Calculated properties

| Formula | Symmetry | Method | Result |
|---|---|---|---|
| BeZn3Se4 | I-42m | PET-MAD-S 1.6 (machine-learned potential) | unit cell volume (16 atoms) 339.1 Å³ |
| Heusler AlTaNi2 | - | HSE06+D3 | unit cell volume (16 atoms) 200.6 Å³ |
| tetragonal cesium superoxide | I4/mmm | PET-OMat (a learned potential that was trained on PBE), at its own relaxed structure and not DFT's | unit cell volume (6 atoms) 148.6 Å³; volume per atom 24.76 Å³ |
| Nb2W3Ta | Cmm2 | GGA-PBEsol | unit cell volume 198.3 Å³; number of atoms in the cell 12 |
| Ga2InF9 | P-3c1 | r²SCAN | unit cell volume (24 atoms) 298.8 Å³ |
| CoNi2Si6 | I4/mmm | SevenNet-l3i5 (machine-learned potential) | unit cell volume 235.8 Å³; number of formula units Z 2 |
| MgAlSb | R-3m | r2SCAN+rVV10 | unit cell volume (hexagonal axes, 36 atoms) 883.8 Å³; volume per atom 24.55 Å³ |
| TcIn14MnO24 | P-1 | r²SCAN | unit cell volume (40 atoms) 517.6 Å³ |